Computed values

Crystal, Symmetry, Case, Theory, Remark, Result
manganese metagermanate ilmenite, -, -, HSE, -, calculated min. direct gap 3.66 eV
tetragonal Sr4Hf3O10, "I4/mmm, No. 139", -, HSE, -, calculated min. direct gap 5.52 eV; bandgap calculated with spin–orbit coupling (SOC) 5.28 eV
orthorhombic Cs2Sb, "Pnma, No. 62", on the r2SCAN+rVV10 structure, HLE17, -, calculated min. direct gap 0.95 eV
K2NaBiF6, P21/c, -, HSE, -, calculated min. direct gap 6.48 eV; bandgap calculated with spin–orbit coupling (SOC) 5.49 eV; calculated minimum direct band gap with spin-orbit coupling 5.54 eV
Co2V2O7, P21/c, -, HSE, -, calculated min. direct gap 3.44 eV
K2PuTiTe4, P2/m, -, HSE, -, calculated min. direct gap 1.38 eV
monoclinic LiPuO2, "P2_1/c, No. 14", -, HSE, -, calculated min. direct gap 2.35 eV
Ag2HgSiSe4, I-42m, -, HSE, -, calculated min. direct gap 0.99 eV; bandgap calculated with spin–orbit coupling (SOC) 0.89 eV; mass per unit volume 6.07 g/cm3; E_hull (compound itself excluded from the hull) 5 meV/atom
monoclinic CaP2, "P2_1/c, No. 14", -, r²SCAN, -, calculated min. direct gap 1.38 eV
monoclinic NiMnO2F2, "P2/c, No. 13", -, HSE, -, calculated min. direct gap 3.57 eV
tetragonal Cs2PaSeI5, "I4mm, No. 107", -, HSE, -, calculated min. direct gap 2.67 eV; bandgap calculated with spin–orbit coupling (SOC) 2.29 eV; calculated minimum direct band gap with spin-orbit coupling 2.39 eV
triclinic C10H9N3O2, "P-1, No. 2", -, HSE, -, calculated min. direct gap 2.71 eV; bandgap calculated with spin–orbit coupling (SOC) 2.69 eV
Sm(CN2)Cl, P21/m, -, HSE, 4f levels left out, calculated min. direct gap 4.90 eV
cubic Ra2ScNbO6, "Fm-3m, No. 225", -, r²SCAN, -, calculated min. direct gap 3.22 eV; bandgap calculated with spin–orbit coupling (SOC) 3.20 eV
orthorhombic cadmium antimonide (CdSb), "Pbca, No. 61", -, "HSE06, corrected for spin-orbit coupling", -, calculated min. direct gap 0.75 eV
monoclinic Rb3LaY2S6, "C2/m, No. 12", -, HSE, -, calculated min. direct gap 3.63 eV; bandgap calculated with spin–orbit coupling (SOC) 3.31 eV